{"formula": "ZrSe3(001) [P2_1/m] on top of KLaO2(10-14) [R-3m]", "xc": "r2SCAN+rVV10", "work of separation [J/m²]": 0.339, "shortest distance across [Å]": 3.34, "interface dipole [eV]": 0.785}
{"formula": "tetragonal BaSm2Sc2O7", "sg": "P4_2/mnm, No. 136", "xc": "DFT (r2SCAN)", "quadrupole coupling size (Sc) [MHz]": 13.2, "highest NQR line (Sc) [MHz]": 2.80}
{"formula": "Pd5TlP", "sg": "P4/mmm", "xc": "DFT (r2SCAN)", "highest phonon energy [meV]": 41}
{"formula": "monoclinic V3Te4Se2", "sg": "C2/m, No. 12", "xc": "r2SCAN+rVV10", "layer net moment [μB per formula unit]": 4.6, "layer thickness between outermost nuclei [Å]": 3.61, "layer spacing in the crystal [Å]": 6.19, "shortest contact between layers [Å]": 3.56}
{"formula": "rhombohedral MgIn2Te4 (magnesium indium telluride)", "sg": "R-3m, No. 166", "xc": "r2SCAN+rVV10", "formation energy [eV/atom]": -0.60}
{"formula": "orthorhombic VSb2O5", "sg": "Pnma, No. 62", "case": "T = 600 K", "xc": "r2SCAN+U", "median speed (heat carriers along the best direction) [km/s]": 1.9, "median lifetime (heat carriers along the best direction) [ps]": 2.4}
{"formula": "triclinic CsTlFe2Br8", "sg": "P-1, No. 2", "xc": "r2SCAN+U+rVV10 shifted to the HSE06 gap", "refractive index at long wavelengths": 1.89, "electronic permittivity": 3.58, "refractive index at 589 nm": 2.00, "birefringence at long wavelengths": 0.058, "birefringence at 589 nm": 0.074, "Abbe number": 8.4}
{"formula": "rutile-type iron(II) fluoride", "case": "T = 300 K", "xc": "r2SCAN+U", "cubic forces at classical thermal displacements percent of harmonic": 23, "four phonon percent of heat carrying phonons scattering": 15, "tunnelling percent of conductivity": 3}
{"formula": "Pd7Se2", "sg": "P21/c", "case": "dilute Hf solute", "xc": "DFT (r2SCAN)", "remark": "it replaces Se; with a chemical potential of -0.8 eV for the replaced atom", "heat of solution from its element [eV]": -2.55}
{"formula": "Ag2Ru2O7", "sg": "Fd-3m", "xc": "DFT (r2SCAN)", "volume [Å³/atom]": 11.7}
{"formula": "Na2TlScBr6", "sg": "R3", "xc": "r2SCAN+rVV10", "energy above hull [meV/atom]": 39, "cohesive energy [eV/atom]": 3.43, "density [g/cm³]": 4.17, "formation energy with spin-orbit coupling [eV/atom]": -1.642}
{"formula": "tetragonal Ru2MnAl", "sg": "P4/mmm, No. 123", "xc": "DFT (r2SCAN)", "largest spin moment within a sphere [μB]": 3.13}
{"formula": "hexagonal BaAuGe", "sg": "P-6m2, No. 187", "xc": "DFT (r2SCAN)", "interband ε2 (0.5 eV)": 7.8, "interband ε2 (0.75 eV)": 6.3, "interband ε2 (1 eV)": 6.0, "interband ε2 (1.25 eV)": 27, "interband ε2 (1.5 eV)": 23, "interband ε2 (2 eV)": 13}
{"formula": "Ta2Nb2VN5", "sg": "P3m1", "xc": "PET-OMAD-S (machine-learned potential)", "elastic constant C44 [GPa]": 192.3, "Poisson's ratio (Hill average)": 0.230, "longitudinal speed of sound in a polycrystal [km/s]": 7.328, "transverse speed of sound in a polycrystal [km/s]": 4.338, "elastic Debye temperature [K]": 658.7}
{"formula": "NiSi3P4", "sg": "I-42m", "xc": "DFT (r2SCAN)", "rms displacement along one axis at 0 K (Ni) [Å]": 0.041, "rms displacement along one axis at 0 K (Si) [Å]": 0.048, "rms displacement along one axis at 0 K (P) [Å]": 0.046}
{"formula": "triclinic C10H10N2O8S2Zn", "sg": "P-1, No. 2", "xc": "r2SCAN+rVV10", "bulk modulus [GPa]": 22}
{"formula": "orthorhombic Cs2TiSnO4", "sg": "Pmmn, No. 59", "xc": "DFT (r2SCAN)", "energy above hull [meV/atom]": 59, "cohesive energy [eV/atom]": 4.85, "density [g/cm³]": 4.81, "formation energy with spin-orbit coupling [eV/atom]": -2.260}
{"formula": "α-cristobalite SiO2", "sg": "P41212", "case": "(001) surface, 8.8 Å film", "xc": "hybrid DFT (HSE06)", "surface ionization energy [eV]": 9.29, "experiment": "SiO2 (amorphous): surface ionisation energy 9.4 eV"}
{"formula": "orthorhombic Ca2PdZn2", "sg": "Immm, No. 71", "xc": "DFT (r2SCAN)", "shear modulus [GPa]": 21.9, "Young's modulus [GPa]": 57.8, "Poisson ratio": 0.32, "density [g/cm³]": 4.84, "hydrostatic bulk modulus [GPa]": 50.2, "universal anisotropy index": 1.5}
{"formula": "La2PtCu4Ge3", "sg": "P-4m2", "xc": "DFT (r2SCAN)", "electrons per atom (filled shells, Cu 3d)": 9.7, "band centre from the Fermi level (filled shells, Cu 3d) [eV]": -3.24, "electrons per atom (filled shells, Ge 4s)": 1.5, "band centre from the Fermi level (filled shells, Ge 4s) [eV]": -8.72, "electrons per atom (filled shells, Ge 4p)": 3.2, "band centre from the Fermi level (filled shells, Ge 4p) [eV]": -2.89}
{"formula": "cubic PrTi2Al20", "sg": "Fd-3m, No. 227", "xc": "DFT (r2SCAN)", "interband ε2 (3 eV)": 17, "interband ε2 (5 eV)": 7.8}
{"formula": "BaCrS2", "sg": "P4/nmm", "xc": "r2SCAN + spin-orbit coupling", "orbital moments (spins along c, Cr) [μB]": -0.023}
{"formula": "trigonal NiVTe2", "sg": "P-3m1, No. 164", "xc": "DFT (r2SCAN)", "volume [Å³/atom]": 21.2}
{"formula": "amorphous O60Y40", "case": "W_Y, average over sites", "xc": "hybrid DFT (HSE06)", "remark": "this method failed its lab check; a learned potential made the glass", "effective correlation energy U (charge +2) [eV]": 0.60, "effective correlation energy U (charge +1) [eV]": 0.35, "effective correlation energy U (charge 0) [eV]": 0.59}
{"formula": "LiTb3Ir2", "sg": "P-3m1", "xc": "DFT (r2SCAN)", "remark": "4f moments left out", "magnetic moment [μB/atom]": 0.00}
{"formula": "tetragonal Li3MgRe2Pd18", "sg": "I4mm, No. 107", "xc": "SevenNet-0 (machine-learned potential)", "lowest optical phonon at the zone centre (negative if imaginary) [cm⁻¹]": -31.47}
{"formula": "CuAlSeS", "sg": "Cc", "case": "at 600 K", "xc": "DFT (r2SCAN)", "frequency below which heat is carried (50%) [cm-1]": 35, "frequency below which heat is carried (90%) [cm-1]": 65}
{"formula": "HfRu2Cd", "sg": "P4/mmm", "xc": "PBEsol+DMFT", "largest lasting moment of a d shell in the paramagnet [μB]": 0.246, "largest instantaneous moment of a d shell [μB]": 1.461, "mass enhancement of the quasiparticles": 1.324}
{"formula": "YNi9In2", "sg": "R-3m", "xc": "r2SCAN + spin-orbit coupling", "orbital moments (spins along a, Y) [μB]": -0.002}
{"formula": "Zr2InB2", "sg": "Cmmm", "xc": "DFT (r2SCAN)", "electrons per atom (filled shells, Zr 4d)": 3.0, "band centre from the Fermi level (filled shells, Zr 4d) [eV]": -2.59, "electrons per atom (filled shells, In 5s)": 1.1, "band centre from the Fermi level (filled shells, In 5s) [eV]": -6.37, "electrons per atom (filled shells, In 5p)": 2.2, "band centre from the Fermi level (filled shells, In 5p) [eV]": -2.90}
{"formula": "monoclinic BaSrSiS4", "sg": "P2_1/m, No. 11", "case": "(10-1) surface, Sr-terminated, with S beneath, from the bulk band edges", "xc": "r2SCAN+rVV10", "surface ionization energy [eV]": 4.73}
{"formula": "monoclinic Tl3Cr2PaS6", "sg": "C2/m, No. 12", "xc": "DFT (r2SCAN)", "states at the Fermi level per eV per atom of its element (Tl 6s)": 0.039, "states at the Fermi level per eV per atom of its element (Tl 6p)": 0.42, "states at the Fermi level per eV per atom of its element (Cr 3d)": 0.49, "states at the Fermi level per eV per atom of its element (Pa 6d)": 0.073, "states at the Fermi level per eV per atom of its element (Pa 5f)": 1.28, "states at the Fermi level per eV per atom of its element (S 3p)": 0.065}